Computed values

half-Heusler ZrPdSn
functional: PBEsol, with HSE06's band energies
percentage of hole resistivity due to acoustic phonon scattering (rounded to the nearest 5%): 25 %
hole momentum relaxation time: 73 fs
hole mobility μ_h along the most favorable axis, calculated with full matrix elements: 150 cm2/V·s
magnitude of the Seebeck coefficient at a hole concentration of 10¹⁸ cm⁻³ in that model: 510 μV/K
hole DOS effective mass from the HSE06 band structure: 1.54 mₑ
p-type weighted mobility μ_p(m_d*/m_0)^(3/2): 280 cm2/V·s